r²SCAN+rVV10 run on Ba₄Zn₅As₄O₃ [C222₁] finished: unit cell volume = 1341 Å³, number of formula units Z = 4, volume per atom = 20.96 Å³
r²SCAN+rVV10+SOC run on Y2Ga [I4/mcm] finished: unit cell volume = 322.6 Å³, number of atoms in the cell = 12
PBEsol run on ScVO₃ [R3c] finished: unit cell volume (hexagonal axes) = 315.7 Å³, number of atoms in the cell = 30, volume per atom = 10.52 Å³
r²SCAN run on Ni₆Cu₂AgIn₃ [P6̄m2] finished: unit cell volume (12 atoms) = 186.6 Å³
r²SCAN run on CoRh3Sb8 [P1] finished: unit cell volume = 259.7 Å³, number of formula units Z = 1
r²SCAN+rVV10 run on NaBa₂NH₂ [R3̄m] finished: unit cell volume (hexagonal axes, Z = 3) = 364.7 Å³
r²SCAN run on bcc Ta finished: unit cell volume (2 atoms) = 36.29 Å³
r²SCAN run on CaHgBr₂ [R3̄m] finished: unit cell volume (hexagonal axes, 12 atoms) = 440.6 Å³
r²SCAN+rVV10 run on C₉H₈Cl₂O [P2₁/c] finished: unit cell volume = 880.0 Å³, number of formula units Z = 4
r²SCAN run on TiNbCrMnNi [Pm] finished: unit cell volume = 552.8 Å³, number of atoms in the cell = 40, volume per atom = 13.82 Å³
r²SCAN run on MoRuB₃ [P6₃mc] finished: unit cell volume = 97.80 Å³, number of atoms in the cell = 10
r²SCAN run on Ca₃ZnN₄ [P4/mmm] finished: unit cell volume = 122.6 Å³, number of atoms in the cell = 8
r²SCAN run on Y8MnNi8Bi7 [F-43m] finished: unit cell volume (Z = 4) = 2137 Å³
MACE-MPA-0 (machine-learned potential) run on Zn3CdO8 [R-3] finished: unit cell volume (hexagonal axes, 36 atoms) = 391.8 Å³
PBEsol run on Sc₃Ni₂Cd [P4/mmm] finished: unit cell volume (Z = 1) = 103.0 Å³, volume per atom = 17.17 Å³
HSE06 run on BaBePH [P3m1] finished: unit cell volume = 68.54 Å³, number of formula units Z = 1
HSEsol+SOC run on LiYSe₂ [I4₁/amd] finished: unit cell volume = 360.4 Å³, number of formula units Z = 4, volume per atom = 22.52 Å³
PBE run on NbV [Fd3̄m] finished: unit cell volume = 254.1 Å³, number of atoms in the cell = 16, volume per atom = 15.88 Å³
r²SCAN+U run on AgCuCo₂F₈ [Cmmm] finished: unit cell volume (24 atoms) = 294.7 Å³, volume per atom = 12.28 Å³
r²SCAN run on Ba₂Au₃Ge₅ [P4mm] finished: unit cell volume (Z = 1) = 228.9 Å³
HSE06 run on InAlPAs [Pmm2] finished: unit cell volume = 193.5 Å³, number of formula units Z = 2
r²SCAN run on Li₂PtF₆ [P3̄1m] finished: unit cell volume (9 atoms) = 93.06 Å³
HSE06 run on PbCd₃Se₃Te [Pmm2] finished: unit cell volume = 265.3 Å³, number of atoms in the cell = 8
GFN1-xTB (tight binding) run on In2Al2NAs3 [R3m] finished: unit cell volume (hexagonal axes, 24 atoms) = 506.0 Å³